{"formula": "bixbyite Sc2O3", "case": "diffusion of interstitial C, doubly negative", "xc": "HSE06", "migration barrier for 3D percolation [eV]": 2.05}
{"formula": "SiC", "case": "Sb migration by the interstitial mechanism, 4H, charge +3", "xc": "r²SCAN", "remark": "this method missed its lab check", "barrier height for (0 0 1) in-plane migration [eV]": 3.79}
{"formula": "CaGe2O5", "sg": "P-1", "case": "Ca migration by the vacancy mechanism, charge: 2, path: the easiest", "xc": "r2SCAN on a learned potential's paths", "diffusion barrier [eV]": 3.24}
{"formula": "zincblende ZnTe", "case": "diffusion of interstitial N, net charge 0, unpaired electrons: 1", "xc": "RPA+ on r2SCAN's orbitals", "remark": "The search reached its limit of time before it had tried every likely hop, so a lower path is likelier than usual; this method missed its lab check", "migration energy Em for 3D transport [eV]": 0.81}
{"formula": "fluorite-type CaF2", "case": "diffusion of interstitial Ga, singly positive", "xc": "HSE06", "migration barrier for 3D percolation [eV]": 1.70}
{"formula": "rocksalt CaO", "sg": "Fm-3m", "case": "diffusion of interstitial Ca, ion charge: 2, path: the easiest", "xc": "r2SCAN on a learned potential's paths", "diffusion barrier [eV]": 0.87}
{"formula": "ordered zincblende SiGe", "case": "diffusion of interstitial Ga, singly positive", "xc": "HSE06", "migration energy Em for 3D transport [eV]": 1.47}
{"formula": "MgO", "case": "Mg migration by the vacancy mechanism, rock-salt, charge -2", "xc": "RPA+ on r2SCAN's orbitals", "remark": "not checked against measurements", "activation energy for one nearest-neighbor hop (2.97 Å) [eV]": 2.07}
{"formula": "CsCl-type CsI", "case": "I vacancy diffusion, singly positive", "xc": "r²SCAN", "remark": "not checked against measurements", "activation energy for one nearest-neighbor hop (4.62 Å) [eV]": 0.33}
{"formula": "cuprite Cu2O", "case": "diffusion of interstitial Ge, net charge 0", "xc": "HSE06", "remark": "The lowest form's or the saddle's largest moves, in the smaller cell and then in HSE06, add up to over 0.8 Å, so HSE06's value is less sure", "migration barrier for 3D percolation [eV]": 0.62}
{"formula": "hexagonal La2O3", "case": "vacancy-mediated C diffusion on the O sublattice, net charge 0", "xc": "HSE06", "migration energy for two-dimensional diffusion in the (0 0 1) plane [eV]": 0.95, "highest transition state energy for dopant hopping [eV]": 1.10}
{"formula": "hexagonal BN", "case": "diffusion of interstitial O, doubly negative", "xc": "RPA+ on r2SCAN's orbitals", "remark": "this method missed its lab check", "barrier height for (0 0 1) in-plane migration [eV]": 0.41}
{"formula": "AlAs", "case": "B migration by the interstitial mechanism, zinc-blende, charge +1", "xc": "r²SCAN", "migration energy Em for 3D transport [eV]": 0.33}
{"formula": "Ba2MgIr4Ge4", "sg": "Cmcm", "case": "diffusion of interstitial Ge, path: the easiest", "xc": "r2SCAN on a learned potential's paths", "diffusion barrier [eV]": 0.59}
{"formula": "TlHg5Cl11", "sg": "C2/m", "case": "Cl vacancy diffusion, ion charge: -1, path: the easiest", "xc": "HSE06 on a learned potential's paths", "diffusion barrier [eV]": 0.80}
{"formula": "HfZrO4", "sg": "Pc", "case": "N migration by the interstitial mechanism, ordered ferroelectric, charge -3", "xc": "HSE06", "migration barrier Em in the [1 0 0] direction [eV]": 1.30}